Q: What does r²SCAN give for hexagonal Y₂Os₃Al in P6₃/mmc?
A: The conventional cell volume is 216.7 Å³ and the number of atoms in the cell is 12.

Task: estimate the HSE result for orthorhombic In₄GaP₃Sb₂ in Imm2.
Answer: conventional cell volume 559.6 Å³ and number of formula units Z 2

Q: What does GGA-PBEsol give for tetragonal SnZrO₃ in P4mm?
A: The conventional cell volume (Z = 1) is 71.23 Å³.

Task: estimate the HSE result for cubic TiRu₂ in Fd3̄m.
Answer: conventional cell volume (Z = 8) 356.0 Å³

Q: What does LDA give for hcp Pd in P6₃/mmc?
A: The conventional cell volume is 28.52 Å³ and the number of atoms in the cell is 2.

Task: estimate the r²SCAN result for tetragonal Mn₂Fe₄Al₃In₃ in I4/mmm (remark: doubtful: it relaxed to a cell whose proportions differ from the given one's by over 8%).
Answer: conventional cell volume 364.1 Å³, number of formula units Z 2 and volume per atom 15.17 Å³

Q: What does rigid-ion Morse (force field) give for monoclinic ordered Mg₀.₂₅Zn₀.₇₅O in Cm?
A: The conventional cell volume (16 atoms) is 187.8 Å³.

Task: estimate the AM05 result for tetragonal AuBSe₂ in I4̄2d.
Answer: conventional cell volume 297.9 Å³, number of formula units Z 4 and volume per atom 18.62 Å³

Q: What does GGA-PBEsol give for hexagonal MgPtGa in P6̄m2?
A: The conventional cell volume (Z = 1) is 48.34 Å³.

Task: estimate the r²SCAN result for tetragonal LaZnSn₂ in P4/nmm.
Answer: conventional cell volume (8 atoms) 208.0 Å³

Task: estimate the rSCAN result for hexagonal TiO₂ in P6₂22.
Answer: conventional cell volume (Z = 3) 177.0 Å³

Task: estimate the r²SCAN result for orthorhombic Ba₂Sr₅Ca₆ in Pbam.
Answer: conventional cell volume 1406 Å³ and number of atoms in the cell 26

Q: What does optB88-vdW give for tetragonal Ta₃W₃N₄ in P4mm?
A: The conventional cell volume is 118.2 Å³, the number of formula units Z is 1 and the volume per atom is 11.82 Å³.

Task: estimate the HSE result for rhombohedral Hg₃Re₂O₈S₂ in R3̄m.
Answer: conventional cell volume (hexagonal axes) 1028 Å³ and number of formula units Z 3

Q: What does r²SCAN+rVV10 give for monoclinic HfTaSnS₆ in Cm?
A: The conventional cell volume is 394.5 Å³ and the number of atoms in the cell is 18.

Q: What does PET-OMat-S+D3(BJ) (machine-learned potential) give for Hf2Se3S in P-3m1?
A: The conventional cell volume is 284.2 Å³ and the number of atoms in the cell is 12.

Task: estimate the GGA-PBEsol result for Cs3NbO4 in Imm2.
Answer: conventional cell volume (Z = 2) 408.1 Å³

Q: What does r²SCAN give for monoclinic Cd₆S₂Se₃Te in Pm?
A: The conventional cell volume (12 atoms) is 344.0 Å³ and the volume per atom is 28.67 Å³.

Task: estimate the r²SCANh result for monoclinic FeAsO₃ in C2/m.
Answer: conventional cell volume (Z = 4) 355.6 Å³

Task: estimate the GGA-PBEsol result for CuAu-ordered AgInSe₂.
Answer: conventional cell volume 109.0 Å³ and number of atoms in the cell 4

Task: estimate the r²SCAN result for tetragonal Na₃PdH₅ in P4/mbm.
Answer: conventional cell volume (Z = 2) 218.5 Å³ and volume per atom 12.14 Å³

Task: estimate the CHGNet 0.3.0 (machine-learned potential) result for tetragonal VWO₅ in I4mm.
Answer: conventional cell volume 243.3 Å³ and number of atoms in the cell 14

Q: What does PBE+U give for rhombohedral GdNi₉Al₂ in R3̄m?
A: The conventional cell volume (hexagonal axes, Z = 3) is 461.9 Å³.

Task: estimate the HSE result for Cu2GaBTeSe3 in P1.
Answer: conventional cell volume 166.0 Å³ and number of formula units Z 1